Mg₆O₈VZn [P4/mmm] by r2SCAN+U -> distance to the next valence band of its spin 0.08 eV
orthorhombic Y₃Ge₅(011) deposited on chalcopyrite MgGeAs₂(100) by r2SCAN+rVV10 with HSE06 band edges (remark: this method failed a lab check: a barrier's change between two metals on one substrate) -> electron barrier 1.09 eV, hole barrier 0.42 eV
Cs₂Hg₃S₄ [Ibam], electron carriers by HSE06 + spin-orbit coupling -> Seebeck coefficient at 600 K (doping 1e+18 per cm³) -433 μV/K, Seebeck coefficient at 600 K (doping 1e+19 per cm³) -240 μV/K, Seebeck coefficient at 600 K (doping 1e+20 per cm³) -87 μV/K
Rb2PbO2 [P-1] by r2SCAN+rVV10 -> gap slope with pressure 5.2 meV/GPa, theoretical gap slope with log volume -0.12 eV, theoretical least direct gap slope with log volume -0.12 eV, hydrostatic bulk modulus 23.3 GPa
HfInIrRu [F4̄3m] by r²SCAN -> resistivity at 300 K 14 μΩ cm
AsInSi [Imm2], Ni in an interstitial position by the study of a defect (r2SCAN+rVV10, against HSE06's band edges) -> defect's formation energy in mid-gap, under the growth that favours it 1.94 eV, interstitial's formation energy in mid-gap, from its element 0.85 eV
SrSiO3 [Pm-3m], N on O's site by r2SCAN with HSE06 band edges -> zero phonon line (electron capture at charge 0) 2.54 eV, relaxation energy (electron capture at charge 0) 1.27 eV, mean phonon energy (electron capture at charge 0) 77 meV, lower bound on the Huang Rhys factor (electron capture at charge 0) 16.5, classical barrier to nonradiative capture (electron capture at charge 0) 0.31 eV, emission peak if radiative (electron capture at charge 0) 1.26 eV
Ag₃AuIn₂Y₂ [P4̄m2] by r2SCAN+rVV10 (remark: doubtful: it includes the strain energy of another functional's geometry) -> energy of formation -0.5 eV per atom
monoclinic zirconia, Mg–Si defect pair (Mg_Zr–Si_Zr) by PBE0 -> binding energy (positive if they attract) (Mg_Zr(-2) + Si_Zr(0) → Mg_Zr–Si_Zr(-2)) 0.57 eV
Ra2CoNbO6 [I4/mmm] by HSE06 -> theoretical least direct gap 2.50 eV, theoretical band gap with spin-orbit coupling 2.41 eV
V5Mo3 [P4/mmm] by r²SCAN -> elastic constant (C11) 357 GPa, elastic constant (C12) 142 GPa, elastic constant (C13) 160 GPa, elastic constant (C33) 356 GPa, elastic constant (C44) 9.9 GPa, elastic constant (C66) 14.9 GPa
O₇Sc₅ [C2/m] by r2SCAN+rVV10 -> bulk modulus 198 GPa